DFT results

Task: estimate the r2SCAN+U+rVV10 result for Na2LiMnBr6 in P1.
Answer: effective electron mass at 5° to the [1−10] direction 2.9 m_e, effective electron mass at 10° to the [111] direction 5.6 m_e and effective electron mass at 24° to the [11−1] direction 29 m_e

Task: estimate the r²SCAN result for Zr5Ru6In in Immm.
Answer: volume 17 Å3/atom